Simulation summary

ZnHg3STe3 (R3m) | SevenNet-0 (machine-learned potential) | unit cell volume (hexagonal axes) 782.2 Å³ | number of formula units Z 3
Pb2Ru2LaSr (P4mm) | DFT (PBEsol) | unit cell volume (Z = 1) 154.1 Å³
Pd4HgNd8Ba3O20 (I4/m) | r2SCAN meta-GGA | unit cell volume 1076 Å³ | number of atoms in the cell 72
Sc3Au2In (P4/mmm) | DFT-LDA | unit cell volume 114.2 Å³ | number of atoms in the cell 6
MoTiSi (P4/nmm) | r2SCAN meta-GGA | unit cell volume (Z = 2) 92.57 Å³
InRbCs2F4 (P2/m) | vdW-DF2 | unit cell volume 207.7 Å³ | number of formula units Z 1
PdSrF6 (R-3) | r²SCAN+rVV10 | unit cell volume (hexagonal axes, Z = 3) 348.5 Å³
Ag2AuCd5 (Immm) | DFT (PBEsol) (remark: doubtful: two programs disagree under PBEsol) | unit cell volume 297.4 Å³ | number of atoms in the cell 16